Calculations on Ca4IrSb in C2/c with DFT-r2SCAN yield a spin contribution to the total magnetic moment with SOC of 0.22 μB per formula unit.
With DFT-r2SCAN, we obtain for Y5HfZn6 in Immm a spin contribution to the total magnetic moment with SOC of 0.00 μB per formula unit.
With r2SCAN+U, we obtain for Mn<sub>3</sub>TiSb<sub>2</sub>(PO<sub>4</sub>)<sub>6</sub> in No. 1 a spin contribution to the total magnetic moment with SOC of 3.00 μB per formula unit.
Calculations on Na<sub>2</sub>Pu<sub>2</sub>O<sub>7</sub> in No. 12 with DFT-r2SCAN yield a spin contribution to the total magnetic moment with SOC of 3.78 μB per formula unit.
Calculations on Rb<sub>6</sub>IF<sub>12</sub> in No. 148 with DFT-r2SCAN yield a spin contribution to the total magnetic moment with SOC of 1.00 μB per formula unit.
Calculations on Pb2U3S8 in C2/m with r2SCAN+rVV10 yield a spin contribution to the total magnetic moment with SOC of 5.65 μB per formula unit.
With DFT-r2SCAN, we obtain for CuIr2O6 in P321 a spin contribution to the total magnetic moment with SOC of 1.78 μB per formula unit.
With DFT-r2SCAN, we obtain for Ti2MoSb in P4/mmm a spin contribution to the total magnetic moment with SOC of 0.33 μB per formula unit.